Simulation summary

1. K2InMoF6 (Pmmn): r2SCAN+U hole mass m_h along the layers 5.5 m_e, hole DOS effective mass 8.3 m_e, N_V (300 K) 6e+20 cm⁻³, splitting between the top valence band and the next same-spin band 0.00 eV, energy separation between the spin-up and spin-down valence-band maxima 0.48 eV
2. TmCrCl6 (#5): r2SCAN+U+rVV10 hole mass m_h along the layers 5.5 m_e, hole DOS effective mass 3.8 m_e, N_V (300 K) 1.9e+20 cm⁻³, splitting between the top valence band and the next same-spin band 0.10 eV, energy separation between the spin-up and spin-down valence-band maxima 0.30 eV